Experiment gives PtP2O7 (phase not stated) a density of 4.85 g/cm³. According to r²SCAN, PtP2O7 [P21/c] has a formation energy relative to the convex hull of 0.0 meV atom⁻¹, an atomisation energy per atom of 5.00 eV per atom, a ρ_calc of 5.02 g/cm³ and an E_form (SOC) of -1.783 eV per atom.

According to HSE, MgAgGaTe3 [Cm] has a computed Eg of 1.03 eV.

According to GGA-PBEsol, TiPtIn [P63/mmc] has a lowest q = 0 optical phonon frequency ν_opt (minus sign if imaginary) of 60.76 1/cm, an ab-plane electron-phonon resistivity at room temperature of 56.85 micro-ohm cm, a phonon resistivity ρph parallel to c at room temperature of 19.02 micro-ohm cm, an e-ph coupling constant of 0.592 and a mean free path of electrons at room temperature of 3.650 nm.

Measurements on KBH4 (Fm-3m) find a density of 1.177 g/cm³. According to r²SCAN, β-potassium tetrahydroborate has a formation energy relative to the convex hull of 0.0 meV atom⁻¹, an atomisation energy per atom of 3.19 eV per atom and a ρ_calc of 1.25 g/cm³.

According to DD-RSH-CAM, substitutional Pm on the Cd site in AgCuCdSiTe4 [I-4] (remark: 4f levels left out) has a trap level Et − Ev (1+/0) of 1.19 eV and a trap depth Ec − Et (1+/0) of 0.19 eV.

According to r²SCAN, Ba3Sc2Cu2O5S2 [I4/mmm] (-1.5% uniaxial strain along [001]) has a lowest q = 0 optical phonon frequency ν_opt (minus sign if imaginary) of 43.66 1/cm, an average high-frequency dielectric constant of 5.367 and a polarization-averaged long-wavelength refractive index of 2.317.

According to r2SCAN+rVV10, a CaTiO3(001)/GaP(110) junction has a work of separation of 1.25 J m-2, a minimum distance across the interface d_min of 1.98 Å and an interface dipole potential of -1.84 eV.

According to r²SCAN, MgPdPtGa [F-43m] has a formation energy per atom of -0.76 eV per atom.

At the r²SCAN level, Ti5Si2Sb2 [Cmce] shows an elastic stiffness constant C44 of 51.3 GPa, an elastic stiffness constant C55 of 71.3 GPa and an elastic stiffness constant C66 of 21.0 GPa.

According to r²SCAN, PdAg6Zn10 [P-31m] has an imaginary dielectric function ε2 (interband only) at 3 eV of 10 and an imaginary dielectric function ε2 (interband only) at 5 eV of 3.1.

At the r2SCAN with HSE06 band edges level, a F interstitial in AcScF6 [R-3] shows a zero-phonon line (ZPL) for electron capture at q = 0 of 6.70 eV, a lattice relaxation energy for electron capture by the 0 charge state of 3.21 eV, an average phonon energy for electron capture in charge state 0 of 51 meV, a free-to-bound emission peak (radiative electron capture, initial q = 0) of 3.49 eV and an emission bandwidth at room temperature for electron capture by a center of charge 0 of 1.10 eV.

According to r²SCAN, Fe6RhPt5 [Immm] has a DOS at the Fermi level (SOC included) of 0.72 per eV per atom and a cohesive energy Ec including the spin-orbit interaction of 5.18 eV per atom.

At the r2SCAN+rVV10 level, a-S51As28Se21 (remark: a learned potential made the glass; this method failed its lab check; its conductivities tend to be low) shows an AF thermal conductivity at 100 K of 0.132 W m⁻¹ K⁻¹, an AF thermal conductivity at 150 K of 0.141 W m⁻¹ K⁻¹, an AF thermal conductivity at 200 K of 0.145 W m⁻¹ K⁻¹, an AF thermal conductivity at 250 K of 0.147 W m⁻¹ K⁻¹, an AF thermal conductivity at 400 K of 0.150 W m⁻¹ K⁻¹ and an AF thermal conductivity at 500 K of 0.151 W m⁻¹ K⁻¹.

At the HSE06 + SOC level, electrons in Al3BN4 [Cm] shows a thermoelectric power at 900 K and a carrier density of 1e+18 cm⁻³ of -639 uV/K, a thermoelectric power at 900 K and a carrier density of 1e+19 cm⁻³ of -442 uV/K, a thermoelectric power at 900 K and a carrier density of 1e+20 cm⁻³ of -259 uV/K and a thermoelectric power at 900 K and a carrier density of 1e+21 cm⁻³ of -115 uV/K.

According to r2SCAN+rVV10, Fr2NbCl6 [Fm-3m] has an abs(m_spin) on Nb (SOC) of 0.64 Bohr magnetons and a total spin magnetic moment with spin-orbit coupling of 1.00 μB per formula unit.

At the r²SCAN level, Rb2PaPuO6 [P4/mmm] shows a me* in the ab plane of 5.4 m0.